DFT results

monoclinic ZrMo₂O₈ in C2/c, no. 15 / G0W0+BSE / binding energy of the lowest direct exciton: 0.921 eV / energy of the lowest bright exciton: 4.192 eV / refractive index at 589 nm with excitons: 2.293
PbCO₃ in Pmmn, no. 59, pressurized to 2 GPa / HSE06+BSE / binding energy of the lowest direct exciton: 0.713 eV / refractive index at 589 nm with excitons: 2.276 [measured: PbCO3 (cerussite, Pnma) at ambient pressure: refractive index 2.08 (at 589 nm, single value)]
KInCl3 in R3 / G0W0+BSE / binding energy of the lowest direct exciton: 0.814 eV / energy of the lowest bright exciton: 4.011 eV / refractive index at 589 nm with excitons: 1.842
CAuClSe in Cmcm, no. 63, -1.5% (010) biaxial strain / HSE06+BSE / binding energy of the lowest direct exciton: 1.160 eV / energy of the lowest bright exciton: 2.124 eV
SrSnZr2O6 in R3 / HSE06+BSE / binding energy of the lowest direct exciton: 0.476 eV / energy of the lowest bright exciton: 3.752 eV / refractive index at 589 nm with excitons: 2.225
ceria (CeO2) in Fm-3m, -4.5% biaxial strain in the (110) plane / HSE06+BSE (remark: doubtful) / binding energy of the lowest direct exciton: 0.450 eV / energy of the lowest bright exciton: 3.410 eV / refractive index at 589 nm with excitons: 2.654 [measured: unstrained CeO2 (cubic, Fm-3m): refractive index 2.2 (at 5000 nm)]
RbAg₃Se₂ in P3̄m1, no. 164, fixed CsAg₃Se₂ cell / HSE06+BSE / binding energy of the lowest direct exciton: 0.422 eV / energy of the lowest bright exciton: 2.548 eV
Y₂SeO₆ in I4̄2m, no. 121, -2% (110) biaxial strain / HSE06+BSE / binding energy of the lowest direct exciton: 1.230 eV / refractive index at 589 nm with excitons: 1.976
magnesite (MgCO₃), pressurized to 15 GPa / HSE06+BSE / binding energy of the lowest direct exciton: 3.159 eV / energy of the lowest bright exciton: 5.872 eV / refractive index at 589 nm with excitons: 1.725 [measured: MgCO3 (calcite type, R-3c) at ambient pressure: refractive index 1.634 (geometric mean of ordinary (twice) and extraordinary indices)]
LaTiBiO₆ in P312, no. 149, fixed LaZrBiO₆ cell / HSE06+BSE (remark: doubtful) / binding energy of the lowest direct exciton: 0.633 eV / energy of the lowest bright exciton: 2.762 eV / refractive index at 589 nm with excitons: 2.462
RbLiSnF₆ in P312, no. 149 / G0W0+BSE / binding energy of the lowest direct exciton: 3.214 eV / energy of the lowest bright exciton: 7.419 eV / refractive index at 589 nm with excitons: 1.394
HBr phase III, pressurized to 1 GPa / G0W0+BSE / binding energy of the lowest direct exciton: 0.951 eV / energy of the lowest bright exciton: 6.193 eV / refractive index at 589 nm with excitons: 1.811